Calculations on Nd₇VO₄Se₈ (Pbam) with r2SCAN shifted to the HSE06 gap (remark: 4f levels left out) yield a calculated offset of the absorption onset above the band gap of 1.01 eV, a lowest photon energy with direct absorption coefficient α_dir ≥ 10 μm⁻¹ of 3.98 eV, a direct optical absorption coefficient α at λ = 589 nm of 0.00 per μm and a photovoltaic efficiency limit of a 0.5 μm film from direct optical transitions of 2.5 %. Calculations on Ag₂CrO₂(PO₄) (C2/m) with r2SCAN+U shifted to the HSE06 gap yield a calculated offset of the absorption onset above the band gap of 0.22 eV, a lowest photon energy with direct absorption coefficient α_dir ≥ 10 μm⁻¹ of 2.08 eV and a photovoltaic efficiency limit of a 0.5 μm film from direct optical transitions of 20.4 %. With r2SCAN+U shifted to the HSE06 gap, we obtain for CaMn₃O(PO₄)₃ (P2₁/m) a calculated offset of the absorption onset above the band gap of 0.25 eV, a direct optical absorption coefficient α at λ = 589 nm of 0.00 per μm and a photovoltaic efficiency limit of a 0.5 μm film from direct optical transitions of 11.0 %. With r2SCAN+rVV10 shifted to the HSE06 gap, we obtain for Sr₂CaAsN (Imma) a calculated offset of the absorption onset above the band gap of 0.15 eV, a lowest photon energy with direct absorption coefficient α_dir ≥ 10 μm⁻¹ of 2.56 eV, a direct optical absorption coefficient α at λ = 589 nm of 2.6 per μm and a photovoltaic efficiency limit of a 0.5 μm film from direct optical transitions of 27.5 %. With r2SCAN+rVV10 shifted to the HSE06 gap, we obtain for K2RaBr6 (P-1) a calculated offset of the absorption onset above the band gap of 0.00 eV, a lowest photon energy with direct absorption coefficient α_dir ≥ 10 μm⁻¹ of 3.05 eV, a direct optical absorption coefficient α at λ = 589 nm of 0.00 per μm and a photovoltaic efficiency limit of a 0.5 μm film from direct optical transitions of 4.0 %. With r2SCAN shifted to the HSE06 gap, we obtain for BaSnN₂ (I4̄2d) a calculated offset of the absorption onset above the band gap of 0.04 eV, a lowest photon energy with direct absorption coefficient α_dir ≥ 10 μm⁻¹ of 3.43 eV, a direct optical absorption coefficient α at λ = 589 nm of 0.00 per μm and a photovoltaic efficiency limit of a 0.5 μm film from direct optical transitions of 10.7 %. With r2SCAN+rVV10 shifted to the HSE06 gap, we obtain for AgInGeSe4 (I-4) a calculated offset of the absorption onset above the band gap of 0.04 eV, a lowest photon energy with direct absorption coefficient α_dir ≥ 10 μm⁻¹ of 2.74 eV, a direct optical absorption coefficient α at λ = 589 nm of 3.3 per μm and a photovoltaic efficiency limit of a 0.5 μm film from direct optical transitions of 23.8 %. Calculations on C4H12AgNSe5 (Cc) with r2SCAN+rVV10 shifted to the HSE06 gap yield a calculated offset of the absorption onset above the band gap of 0.06 eV, a lowest photon energy with direct absorption coefficient α_dir ≥ 10 μm⁻¹ of 2.40 eV, a direct optical absorption coefficient α at λ = 589 nm of 0.84 per μm and a photovoltaic efficiency limit of a 0.5 μm film from direct optical transitions of 20.9 %. Calculations on C₁₄H₁₅BrClN₃O₃ (P1̄) with r2SCAN+rVV10 shifted to the HSE06 gap yield a calculated offset of the absorption onset above the band gap of 0.04 eV, a lowest photon energy with direct absorption coefficient α_dir ≥ 10 μm⁻¹ of 1.86 eV and a photovoltaic efficiency limit of a 0.5 μm film from direct optical transitions of 25.0 %. Calculations on Cs₂MgCd₂Se₄ (C2/m) with r2SCAN+rVV10 shifted to the HSE06 gap yield a calculated offset of the absorption onset above the band gap of 0.10 eV, a lowest photon energy with direct absorption coefficient α_dir ≥ 10 μm⁻¹ of 3.72 eV, a direct optical absorption coefficient α at λ = 589 nm of 0.00 per μm and a photovoltaic efficiency limit of a 0.5 μm film from direct optical transitions of 8.6 %. Calculations on Ag₂CuCdCl₆ (P1) with r2SCAN shifted to the HSE06 gap yield a calculated offset of the absorption onset above the band gap of 0.09 eV, a lowest photon energy with direct absorption coefficient α_dir ≥ 10 μm⁻¹ of 2.01 eV and a photovoltaic efficiency limit of a 0.5 μm film from direct optical transitions of 21.3 %. With r2SCAN+rVV10 shifted to the HSE06 gap, we obtain for Pb₂SBr₂ (Cmcm) a calculated offset of the absorption onset above the band gap of 0.42 eV, a lowest photon energy with direct absorption coefficient α_dir ≥ 10 μm⁻¹ of 3.23 eV, a direct optical absorption coefficient α at λ = 589 nm of 0.00 per μm and a photovoltaic efficiency limit of a 0.5 μm film from direct optical transitions of 5.9 %. Calculations on VOF (Pmn21) with r2SCAN+U shifted to the HSE06 gap yield a calculated offset of the absorption onset above the band gap of 0.05 eV, a lowest photon energy with direct absorption coefficient α_dir ≥ 10 μm⁻¹ of 2.35 eV, a direct optical absorption coefficient α at λ = 589 nm of 0.00 per μm and a photovoltaic efficiency limit of a 0.5 μm film from direct optical transitions of 19.5 %. With r2SCAN+U shifted to the HSE06 gap, we obtain for CaMoF₆ (R3̄) a calculated offset of the absorption onset above the band gap of 0.13 eV, a lowest photon energy with direct absorption coefficient α_dir ≥ 10 μm⁻¹ of 5.77 eV, a direct optical absorption coefficient α at λ = 589 nm of 0.00 per μm and a photovoltaic efficiency limit of a 0.5 μm film from direct optical transitions of 1.9 %. With r2SCAN+rVV10 shifted to the HSE06 gap, we obtain for KLaPuCl₆ (P3̄1c) a calculated offset of the absorption onset above the band gap of 0.00 eV, a lowest photon energy with direct absorption coefficient α_dir ≥ 10 μm⁻¹ of 1.65 eV, a direct optical absorption coefficient α at λ = 589 nm of 10 per μm and a photovoltaic efficiency limit of a 0.5 μm film from direct optical transitions of 29.6 %. With r2SCAN shifted to the HSE06 gap, we obtain for Sr2InReN4 (P-1) a calculated offset of the absorption onset above the band gap of 0.32 eV, a lowest photon energy with direct absorption coefficient α_dir ≥ 10 μm⁻¹ of 2.63 eV, a direct optical absorption coefficient α at λ = 589 nm of 0.00 per μm and a photovoltaic efficiency limit of a 0.5 μm film from direct optical transitions of 12.0 %. Calculations on AgTaS₃ (Pnma) with r2SCAN shifted to the HSE06 gap yield a calculated offset of the absorption onset above the band gap of 0.02 eV, a lowest photon energy with direct absorption coefficient α_dir ≥ 10 μm⁻¹ of 1.64 eV, a direct optical absorption coefficient α at λ = 589 nm of 14 per μm and a photovoltaic efficiency limit of a 0.5 μm film from direct optical transitions of 32.9 %. With r2SCAN+rVV10 shifted to the HSE06 gap, we obtain for TbHoCl₃ (C2/m) (remark: 4f levels left out) a calculated offset of the absorption onset above the band gap of 0.16 eV, a lowest photon energy with direct absorption coefficient α_dir ≥ 10 μm⁻¹ of 1.55 eV, a direct optical absorption coefficient α at λ = 589 nm of 26 per μm and a photovoltaic efficiency limit of a 0.5 μm film from direct optical transitions of 28.7 %. Calculations on DyLuCu₂O₂Se₂ (P4mm) with r2SCAN shifted to the HSE06 gap (remark: 4f levels left out) yield a calculated offset of the absorption onset above the band gap of 0.05 eV, a lowest photon energy with direct absorption coefficient α_dir ≥ 10 μm⁻¹ of 3.51 eV, a direct optical absorption coefficient α at λ = 589 nm of 0.00 per μm and a photovoltaic efficiency limit of a 0.5 μm film from direct optical transitions of 14.9 %. With r2SCAN+U shifted to the HSE06 gap, we obtain for Ca₄Mn₄O₁₁ (P2₁) a calculated offset of the absorption onset above the band gap of 0.11 eV, a lowest photon energy with direct absorption coefficient α_dir ≥ 10 μm⁻¹ of 2.88 eV, a direct optical absorption coefficient α at λ = 589 nm of 0.00 per μm and a photovoltaic efficiency limit of a 0.5 μm film from direct optical transitions of 10.8 %. With r2SCAN+rVV10 shifted to the HSE06 gap, we obtain for KTl₂GaI₄ (P2/m) a calculated offset of the absorption onset above the band gap of 0.20 eV, a lowest photon energy with direct absorption coefficient α_dir ≥ 10 μm⁻¹ of 3.39 eV, a direct optical absorption coefficient α at λ = 589 nm of 0.00 per μm and a photovoltaic efficiency limit of a 0.5 μm film from direct optical transitions of 8.4 %. Calculations on HgBeTe₂ (I4̄2d) with r2SCAN+rVV10 shifted to the HSE06 gap yield a calculated offset of the absorption onset above the band gap of 0.08 eV, a lowest photon energy with direct absorption coefficient α_dir ≥ 10 μm⁻¹ of 2.68 eV, a direct optical absorption coefficient α at λ = 589 nm of 2.3 per μm and a photovoltaic efficiency limit of a 0.5 μm film from direct optical transitions of 21.9 %. Calculations on CuAsBrCl₆ (P1) with r2SCAN+rVV10 shifted to the HSE06 gap yield a calculated offset of the absorption onset above the band gap of 0.11 eV, a lowest photon energy with direct absorption coefficient α_dir ≥ 10 μm⁻¹ of 2.36 eV, a direct optical absorption coefficient α at λ = 589 nm of 0.00 per μm and a photovoltaic efficiency limit of a 0.5 μm film from direct optical transitions of 14.8 %. With r2SCAN shifted to the HSE06 gap, we obtain for NpTa2N5 (Cmcm) a calculated offset of the absorption onset above the band gap of 0.22 eV, a lowest photon energy with direct absorption coefficient α_dir ≥ 10 μm⁻¹ of 2.76 eV, a direct optical absorption coefficient α at λ = 589 nm of 1.6 per μm and a photovoltaic efficiency limit of a 0.5 μm film from direct optical transitions of 17.9 %.